## α-SrSiO₃ [C2/c]
DFT (LDA) results
calculated min. direct gap: 4.672 eV

## RbSrSbCl₆ [P312], lattice parameters set to RbCaSbCl₆ values
r²SCAN0 results
calculated min. direct gap: 5.335 eV

## Ba2AuAs [R-3m]
GW (G₀W₀@r²SCAN) results
calculated min. direct gap: 1.097 eV

## BeCd₂ZnTe₄ [I4̄]
HISS+SOC results
calculated min. direct gap: 2.277 eV